DFT results

CuAlTi<sub>2</sub>O<sub>6</sub> (R3)
functional: DFT (PBEsol)
unit cell volume (hexagonal axes, 30 atoms): 291.0 Å³
volume per atom: 9.701 Å³

CoHfBr6 (P-31c)
functional: r2SCAN+U+rVV10
volume of the conventional unit cell (16 atoms): 459.0 Å³
volume per atom: 28.69 Å³

Fe<sub>2</sub>Al<sub>3</sub> (P-3m1)
functional: HSE06 hybrid DFT
remark: not the ground state
unit cell volume (Z = 1): 75.88 Å³

Ga<sub>2</sub>NP (P-6m2)
functional: r2SCAN+D3(BJ)
cell volume V (Z = 1): 79.79 Å³

cubic SrZrO<sub>3</sub> (Pm-3m)
functional: r2SCAN meta-GGA
unit-cell volume (5 atoms): 71.35 Å³

Hf<sub>2</sub>Pd<sub>5</sub>Pt<sub>5</sub> (C2/m)
functional: r2SCAN meta-GGA
unit-cell volume: 377.3 Å³
number of formula units Z: 2
volume per atom: 15.72 Å³

stannite Ag<sub>2</sub>ZnSnS<sub>4</sub>
functional: r2SCAN meta-GGA
unit-cell volume (16 atoms): 366.6 Å³

AgMoO<sub>2</sub>(PO<sub>4</sub>) (P2<sub>1</sub>/c)
functional: r2SCAN meta-GGA
volume of the conventional unit cell (72 atoms): 914.4 Å³
volume per atom: 12.70 Å³

LiGdF4 (I41/a)
functional: vdW-DF3-opt2
volume of the conventional unit cell (24 atoms): 298.6 Å³

Mg<sub>2</sub>In<sub>2</sub>I<sub>3</sub>BrCl<sub>2</sub> (Fmmm)
functional: DFT (PBEsol)
unit cell volume (40 atoms): 1222 Å³

ZnSbO<sub>3</sub>F (Pca2<sub>1</sub>)
functional: r2SCAN+rVV10
unit cell volume: 269.8 Å³
number of atoms in the cell: 24

SrTa<sub>2</sub>O<sub>6</sub> (P-31m)
functional: r2SCANh
cell volume V (Z = 1): 129.2 Å³

V<sub>4</sub>GaTe<sub>8</sub> (F-43m)
functional: SevenNet-0 (machine-learned potential)
unit cell volume: 1428 Å³
number of formula units Z: 4

Pt2SSe3 (P21/m)
functional: PBE+D3(BJ)
volume of the conventional unit cell: 231.0 Å³
number of formula units Z: 2
volume per atom: 19.25 Å³

NiRhSe<sub>4</sub> (P2/m)
functional: r2SCAN+rVV10
unit cell volume: 112.3 Å³
number of formula units Z: 1

Ca3Cu2O5 (Immm)
functional: r2SCAN meta-GGA
cell volume (Z = 2): 241.8 Å³
volume per atom: 12.09 Å³

L12 Pt<sub>3</sub>In
functional: r2SCAN meta-GGA
conventional cell volume (4 atoms): 64.68 Å³

CoNiAl<sub>2</sub> (Cmmm)
functional: PET-OMat-S (machine-learned potential)
volume of the unit cell: 189.5 Å³
number of formula units Z: 4

LiMnFeO<sub>4</sub> (Imma)
functional: r2SCAN+U
unit-cell volume (Z = 4): 283.4 Å³

CuAlMo2Se8 (P2)
functional: r2SCAN meta-GGA
cell volume V: 245.7 Å³
number of atoms in the cell: 12
volume per atom: 20.48 Å³

simple cubic Bi
functional: revPBE
unit cell volume: 35.76 Å³
number of atoms in the cell: 1
volume per atom: 35.76 Å³

LiAlI4 (I-4)
functional: r2SCAN meta-GGA
unit cell volume: 493.4 Å³
number of atoms in the cell: 12

Na3Sc3Ga2N6 (P-6)
functional: SevenNet-l3i5 (machine-learned potential)
unit-cell volume (Z = 1): 193.3 Å³
volume per atom: 13.81 Å³

SrTi<sub>3</sub>Au<sub>5</sub> (Pmma)
functional: r2SCAN meta-GGA
unit cell volume: 1421 Å³
number of atoms in the cell: 72
volume per atom: 19.73 Å³